DFT results

Task: estimate the optPBE-vdW result for a neutral silicon self-interstitial in NpSi<sub>2</sub> in C2/c, monoclinic (24-atom supercell).
Answer: density of states within about 0.4 eV of the Fermi level 1.613 states/eV per atom, spin polarisation near the Fermi level 2.58 %, net spin moment of the cell 0.655 μB and largest spin moment on one atom 3.560 μB

Task: estimate the SOGGA result for a neutral Pt vacancy in TiCo2Pt in P4/mmm (32-atom cell).
Answer: density of states within about 0.4 eV of the Fermi level 0.998 states/eV per atom, spin polarisation near the Fermi level -49.23 %, net spin moment of the cell 12.87 μB and largest spin moment on one atom 1.038 μB

Task: estimate the BLYP result for Pd<sub>4</sub>VHf<sub>5</sub> in Cmmm, orthorhombic.
Answer: density of states within about 0.4 eV of the Fermi level 0.876 states/eV per atom, spin polarisation near the Fermi level -5.63 % and largest spin moment on one atom 1.624 μB

Task: estimate the r²SCAN+SOC result for Rh<sub>2</sub>IrRuCa<sub>4</sub>N<sub>4</sub> in Fmmm, orthorhombic.
Answer: density of states within about 0.4 eV of the Fermi level 0.433 states/eV per atom and energy of mixing from Ca2IrRhN2 and Ca2RuRhN2 in the Pmmm structure -1.458 meV/atom

Q: What does r²SCAN+SOC give for a bismuth dopant on a molybdenum site (site 3 of 3) in Mo<sub>3</sub>WS<sub>2</sub>Te<sub>6</sub> in Pm, monoclinic (substituted fraction x = 1/6)?
A: The density of states within about 0.4 eV of the Fermi level is 0.325 states/eV per atom.

Task: estimate the r²SCAN+D3(BJ) result for Zr2Ta2SeSTe6 in P3m1 (superlattice, 1/1 stacking).
Answer: density of states within about 0.4 eV of the Fermi level 0.417 states/eV per atom

Task: estimate the HSE06 result for NiZrGe<sub>2</sub> in P4/nmm, tetragonal.
Answer: density of states within about 0.4 eV of the Fermi level 0.471 states/eV per atom

Q: What does HSE06 give for Ta substituting for Nb in NbRh2Pt in P4/mmm (1 in 8)?
A: The density of states within about 0.4 eV of the Fermi level is 0.457 states/eV per atom.